Computed values

Crystal	Symmetry	Functional	Remark	Net moment [μB per formula unit]
rhombohedral magnesium orthogermanate (Mg2GeO4)	R-3, #148	HSE06 hybrid DFT	-	0.00
BaFe2HfO6	R-3c	r2SCAN meta-GGA	-	0.00
tetragonal Y2Co5Sb2	P4/mmm, #123	MS-PBEl	another spin order may be lower	5.34
orthorhombic RaFe2S3	Amm2, #38	r2SCAN meta-GGA	-	0.00
tetragonal CoPtPdNi5	P4/mmm, #123	OFR2	another spin order may be lower	5.96
monoclinic Bi2AsS2	C2/m, #12	r²SCAN+rVV10	-	0.00
monoclinic CaMn2GeN4	P2_1/c, #14	r2SCAN meta-GGA	-	3.00
Mn2FeNi9	P4/mmm	GGA-PBEsol	-	14.94
rhombohedral KTc(PO4)2	R-3, #148	r2SCAN meta-GGA	-	2.00
orthorhombic Mo2GaB2	Cmmm, #65	r2SCAN meta-GGA	-	0.00
tetragonal Co2NiFe	I4/mmm, #139	AM05	another spin order may be lower	6.26
double perovskite Ba2YbTaO6	-	GGA-PBEsol	-	1.0